Computed values

formula; symmetry; theory; result
Ta2PtAl; #71; DFT-r2SCAN; "modulus of elasticity in shear 86.0 GPa; modulus of elasticity 226 GPa; Poisson ratio (ν) 0.32; calculated density 15 g/cm^3; inverse volume compressibility 204 GPa; universal elastic anisotropy index 1.1"
Heusler Co2MnSb; -; DFT-r2SCAN; "modulus of elasticity in shear 89 GPa; modulus of elasticity 230 GPa"
CaAl4S7; #31; DFT-r2SCAN; "modulus of elasticity in shear 17.9 GPa; modulus of elasticity 42.2 GPa; Poisson ratio (ν) 0.18; calculated density 2.15 g/cm^3; inverse volume compressibility 21.8 GPa; universal elastic anisotropy index 0.36"
SrBiCuS3; #11; DFT-r2SCAN; "modulus of elasticity in shear 28.2 GPa; modulus of elasticity 72.3 GPa; Poisson ratio (ν) 0.28; calculated density 5.32 g/cm^3; inverse volume compressibility 55.0 GPa; universal elastic anisotropy index 0.55"
Y2AgTl; Fm-3m; DFT-r2SCAN; "modulus of elasticity in shear 31 GPa; modulus of elasticity 80 GPa"
Ti2NiPd6; #69; DFT-r2SCAN; "modulus of elasticity in shear 62.0 GPa; modulus of elasticity 167 GPa; Poisson ratio (ν) 0.34; calculated density 10.1 g/cm^3; inverse volume compressibility 178 GPa; universal elastic anisotropy index 0.65"
TaTeSe; #11; r2SCAN+rVV10; "modulus of elasticity in shear 23.2 GPa; modulus of elasticity 56.9 GPa; Poisson ratio (ν) 0.22; calculated density 8.58 g/cm^3; inverse volume compressibility 28.9 GPa; universal elastic anisotropy index 3.2"
La2ScSi2; #127; DFT-r2SCAN; "modulus of elasticity in shear 48.0 GPa; modulus of elasticity 118 GPa; Poisson ratio (ν) 0.22; calculated density 4.92 g/cm^3; inverse volume compressibility 70.6 GPa; universal elastic anisotropy index 0.48"